Simulation summary

Task: estimate the r2SCAN shifted to the HSE06 gap with spin–orbit coupling result for WMo$_2$Te$_6$ in P$\bar{6}$m2.
Answer: refractive index at long wavelengths 3.77, electronic permittivity 14.2, refractive index at 589 nm 4.56, birefringence at long wavelengths 0.855, birefringence at 589 nm 1.189 and onset of direct absorption at 1 per μm 1.22 eV

Q: What does r2SCAN+U+rVV10 shifted to the HSE06 gap give for CoBrF in C2/m?
A: The refractive index at long wavelengths is 1.85, the electronic permittivity is 3.44, the refractive index at 589 nm is 1.89, the birefringence at long wavelengths is 0.026, the birefringence at 589 nm is 0.029 and the Abbe number is 30.

Q: What does r2SCAN shifted to the HSE06 gap give for Cu$_2$V$_2$O$_7$ in C2/m?
A: The refractive index at long wavelengths is 2.13, the electronic permittivity is 4.53, the refractive index at 589 nm is 2.23, the birefringence at long wavelengths is 0.343, the birefringence at 589 nm is 0.400 and the Abbe number is 14.
As measured, Cu2V2O7 (β, C2/c) has a refractive index of 2.055 (at 589 nm).

Q: What does r2SCAN shifted to the HSE06 gap give for AgScGeS$_3$ in Cmcm?
A: The refractive index at long wavelengths is 3.08, the electronic permittivity is 9.50, the refractive index at 589 nm is 3.78, the birefringence at long wavelengths is 0.160, the birefringence at 589 nm is 0.493 and the onset of direct absorption at 1 per μm is 1.85 eV.

Q: What does r2SCAN shifted to the HSE06 gap give for LiScHfO4 in Imma?
A: The refractive index at long wavelengths is 1.88, the electronic permittivity is 3.54, the refractive index at 589 nm is 1.91, the birefringence at long wavelengths is 0.029, the birefringence at 589 nm is 0.030 and the Abbe number is 43.

Task: estimate the r2SCAN+rVV10 shifted to the HSE06 gap result for C$_{13}$H$_8$N$_2$O$_5$ in Fdd2.
Answer: refractive index at long wavelengths 1.83, electronic permittivity 3.37, refractive index at 589 nm 1.91, birefringence at long wavelengths 0.182, birefringence at 589 nm 0.202 and Abbe number 14

Q: What does r2SCAN+rVV10 shifted to the HSE06 gap give for the potassium lead neptunium selenide K2PbNpSe4 in P2/m?
A: The refractive index at long wavelengths is 2.51, the electronic permittivity is 6.28, the refractive index at 589 nm is 2.76, the birefringence at long wavelengths is 0.311, the birefringence at 589 nm is 0.530 and the onset of direct absorption at 1 per μm is 1.63 eV.

Q: What does r2SCAN+rVV10 shifted to the HSE06 gap give for YIn$_4$Br$_7$ in C2/m?
A: The refractive index at long wavelengths is 2.23, the electronic permittivity is 4.99, the refractive index at 589 nm is 2.40, the birefringence at long wavelengths is 0.128, the birefringence at 589 nm is 0.218 and the Abbe number is 8.6.

Q: What does r2SCAN+rVV10 shifted to the HSE06 gap give for Li3(SO3)(OH) in P21/m?
A: The refractive index at long wavelengths is 1.60, the electronic permittivity is 2.57, the refractive index at 589 nm is 1.62, the birefringence at long wavelengths is 0.073, the birefringence at 589 nm is 0.078 and the Abbe number is 57.

Q: What does r2SCAN+U shifted to the HSE06 gap give for Cs3V4O8(TeO3)2Cl in Pnnm?
A: The refractive index at long wavelengths is 1.88, the electronic permittivity is 3.52, the refractive index at 589 nm is 1.93, the birefringence at long wavelengths is 0.071, the birefringence at 589 nm is 0.087 and the Abbe number is 21.

Task: estimate the r2SCAN+rVV10 shifted to the HSE06 gap result for C$_{16}$H$_{24}$Br$_2$N$_4$O$_2$S$_2$ in P$\bar{1}$.
Answer: refractive index at long wavelengths 1.78, electronic permittivity 3.18, refractive index at 589 nm 1.83, birefringence at long wavelengths 0.203, birefringence at 589 nm 0.230 and Abbe number 25

Task: estimate the r2SCAN shifted to the HSE06 gap result for RbAg2HfF8 in C2/m.
Answer: refractive index at long wavelengths 1.89, electronic permittivity 3.58, refractive index at 589 nm 1.39, birefringence at long wavelengths 0.910, birefringence at 589 nm 0.364 and onset of direct absorption at 1 per μm 0.95 eV

Q: What does r2SCAN+U shifted to the HSE06 gap give for SrMnF$_4$ in Cmc2$_1$?
A: The refractive index at long wavelengths is 1.48, the electronic permittivity is 2.20, the refractive index at 589 nm is 1.49, the birefringence at long wavelengths is 0.017, the birefringence at 589 nm is 0.017 and the Abbe number is 79.

Q: What does r2SCAN+rVV10 shifted to the HSE06 gap give for O in Fmmm?
A: The refractive index at long wavelengths is 1.55, the electronic permittivity is 2.39, the refractive index at 589 nm is 1.58, the birefringence at long wavelengths is 0.255, the birefringence at 589 nm is 0.245 and the Abbe number is 21.
In the lab, O2 (solid) shows a refractive index of 1.25 (4 K).

Q: What does r2SCAN+U shifted to the HSE06 gap give for Rb4Mg3MnF12 in Im-3m?
A: The refractive index at long wavelengths is 1.47, the electronic permittivity is 2.16, the refractive index at 589 nm is 1.48, the Abbe number is 110, the onset of direct absorption at 1 per μm is 8.68 eV and the calculated onset above band gap is 2.31 eV.

Q: What does r2SCAN shifted to the HSE06 gap give for LaSiF$_7$ in P2$_1$/m?
A: The refractive index at long wavelengths is 1.43, the electronic permittivity is 2.04, the refractive index at 589 nm is 1.43, the birefringence at long wavelengths is 0.019, the birefringence at 589 nm is 0.020 and the Abbe number is 130.

Task: estimate the r2SCAN shifted to the HSE06 gap result for RaAmO$_3$ in R$\bar{3}$c.
Answer: refractive index at long wavelengths 2.35, electronic permittivity 5.52, refractive index at 589 nm 2.62, birefringence at long wavelengths 0.382, birefringence at 589 nm 0.703 and onset of direct absorption at 1 per μm 2.86 eV

Q: What does r2SCAN+rVV10 shifted to the HSE06 gap give for CsAlSbH in R3m?
A: The refractive index at long wavelengths is 2.53, the electronic permittivity is 6.38, the refractive index at 589 nm is 2.86, the birefringence at long wavelengths is 0.360, the birefringence at 589 nm is 0.577 and the onset of direct absorption at 1 per μm is 2.49 eV.

Task: estimate the r2SCAN+rVV10 shifted to the HSE06 gap result for Na$_2$TeBr$_6$ in R$\bar{3}$.
Answer: refractive index at long wavelengths 2.22, electronic permittivity 4.91, refractive index at 589 nm 2.41, birefringence at long wavelengths 0.006, birefringence at 589 nm 0.014 and Abbe number 7.0

Task: estimate the r2SCAN+rVV10 shifted to the HSE06 gap result for TlSrSBr in R3m.
Answer: refractive index at long wavelengths 2.16, electronic permittivity 4.67, refractive index at 589 nm 2.27, birefringence at long wavelengths 0.010, birefringence at 589 nm 0.008 and Abbe number 15

Task: estimate the r2SCAN shifted to the HSE06 gap result for Cs$_3$PtO$_4$ in I4/mmm.
Answer: refractive index at long wavelengths 2.11, electronic permittivity 4.45, refractive index at 589 nm 2.53, birefringence at long wavelengths 0.512, birefringence at 589 nm 0.745 and onset of direct absorption at 1 per μm 2.11 eV

Task: estimate the r2SCAN+rVV10 shifted to the HSE06 gap result for C12H7Br3O in P-1.
Answer: refractive index at long wavelengths 1.83, electronic permittivity 3.35, refractive index at 589 nm 1.88, birefringence at long wavelengths 0.265, birefringence at 589 nm 0.294 and Abbe number 24

Q: What does r2SCAN shifted to the HSE06 gap give for Y$_6$SeO$_{12}$ in R$\bar{3}$?
A: The refractive index at long wavelengths is 1.93, the electronic permittivity is 3.74, the refractive index at 589 nm is 1.97, the birefringence at long wavelengths is 0.013, the birefringence at 589 nm is 0.011 and the Abbe number is 41.

Q: What does r2SCAN shifted to the HSE06 gap give for Ba2V2O7 in P-1?
A: The refractive index at long wavelengths is 1.92, the electronic permittivity is 3.68, the refractive index at 589 nm is 1.96, the birefringence at long wavelengths is 0.050, the birefringence at 589 nm is 0.055 and the Abbe number is 31.